compound	symmetry	functional	result
Sc₂NiAl₄Ge₂	I4/mmm	r2SCAN	unit cell volume (18 atoms) 303.3 Å³; volume per atom 16.85 Å³
NbSiC₂	R3m	PBE	unit-cell volume (hexagonal axes) 148.8 Å³; number of formula units Z 3
Pb₃HgS₄	P4/mmm	PBEsol	conventional cell volume (8 atoms) 195.1 Å³; volume per atom 24.38 Å³
MgBeF4	I-4	HSE06	unit cell volume (12 atoms) 240.0 Å³
Ca5MgZn8O2N8	R-3m	r2SCAN	unit-cell volume (hexagonal axes) 876.2 Å³; number of atoms in the cell 72
CaEu₂H₆	P6̄	r2SCAN+rVV10	unit cell volume (9 atoms) 113.3 Å³
CdHg5Te6	C2	PBE	unit cell volume (24 atoms) 806.2 Å³
AgCuIn₂Se₄	I4̄2m	r2SCAN+D3(BJ)	volume of the unit cell 412.4 Å³; number of formula units Z 2
WTeSe	P63mc	r2SCAN+rVV10	volume of the unit cell (6 atoms) 137.9 Å³
Heusler Fe₂VGe	-	r2SCAN	cell volume (Z = 4) 190.1 Å³
Gd₂IrSi₃	P6/mmm	PBE+U	conventional cell volume (12 atoms) 238.0 Å³
Ba₂Sr₂CaO₅	Cm	r2SCAN+D3(BJ)	volume of the conventional unit cell 358.8 Å³; number of formula units Z 2
Y5InTe4	I4/m	r2SCAN+rVV10	unit cell volume 585.0 Å³; number of atoms in the cell 20
SiS₂ (silicon(IV) sulfide)	P2₁/c	PBE+D3(BJ)	unit cell volume 268.5 Å³; number of formula units Z 4; volume per atom 22.37 Å³
SrZrSe₃ (strontium zirconium selenide)	Pnma	PBEsol	volume of the conventional unit cell (20 atoms) 498.6 Å³
NiPtCuAl	F4̄3m	PBE	volume of the conventional unit cell 210.2 Å³; number of atoms in the cell 16
TiCo₃Al₂	P4/mmm	r2SCAN	volume of the unit cell 71.86 Å³; number of formula units Z 1
orthorhombic TiNiSi	Pnma	PBEsol	volume of the unit cell 153.6 Å³; number of atoms in the cell 12; volume per atom 12.80 Å³
Ca3Cu7MgZn	R3m	r2SCAN	cell volume (hexagonal axes, 36 atoms) 606.0 Å³
ScRhSnAl₄	P4/mmm	SOGGA	conventional cell volume 122.7 Å³; number of atoms in the cell 7; volume per atom 17.53 Å³
Na₄BaAs₂	R3̄m	r2SCAN+D4	unit cell volume (hexagonal axes, Z = 3) 561.9 Å³
Ge₂NPO	Cc	PBEsol	conventional cell volume (20 atoms) 329.3 Å³
C15 HfV₂	-	r2SCAN+SOC	unit cell volume (24 atoms) 385.8 Å³
Ba2LaIr3O12	R-3m	r2SCAN	unit cell volume (hexagonal axes) 751.1 Å³; number of atoms in the cell 54